We ran PBE on HgZnS2 (P3m1) and found that its heat of formation is -0.4 eV/atom.
When Sr₆Si₂NH (C2/m, monoclinic) is calculated with r2SCAN, the hole effective mass in the heaviest direction is 0.97 m_0, the energy separation between the highest and second-highest valence bands at the VBM k-point is 0.12 eV, the minimum CB to CB+1 separation ΔE_min around the CBM is 0.01 eV, the smallest separation ΔE_min to the next band for near-edge hole states is 0.04 eV and the average effective mass of the heavier carrier is 0.41 m_0.
When lithium indium iodide (LiInI) (I4/mmm, tetragonal) is calculated with r2SCAN, the ρ_calc is 4.63 g/cc, the energy relative to competing phases is 98 meV/atom, the cohesive energy is 2.57 eV/atom and the total density of states (TDOS) at E_F is 0.14 per eV per atom.
We ran r2SCAN on intermetallic LaPtIn₂ (Cmcm, orthorhombic) and found that its heat of formation is -0.9 eV/atom.